| compound | symmetry | theory | result |
|---|---|---|---|
| Ti3Co2Rh | P4/mmm | DFT (r2SCAN) | per-atom electron population of the occupied Ti(3d) states 2.9; DOS-weighted average of E − E$_{F}$ over occupied Ti 3d states -2.48 eV; per-atom electron population of the occupied Co(3d) states 7.8; DOS-weighted average of E − E$_{F}$ over occupied Co 3d states -2.76 eV; per-atom electron population of the occupied Rh(4d) states 8.3; DOS-weighted average of E − E$_{F}$ over occupied Rh 4d states -3.71 eV |
| Mo$_{2}$SeS$_{3}$ | P3m1, No. 156 | r2SCAN+rVV10 | per-atom electron population of the occupied Mo(4d) states 5.2; Mo 4d-band center vs. VBM (occupied states) -3.55 eV; per-atom electron population of the occupied Se(4p) states 4.2; Se 4p-band center vs. VBM (occupied states) -3.67 eV; per-atom electron population of the occupied S(3p) states 4.3; S 3p-band center vs. VBM (occupied states) -3.95 eV |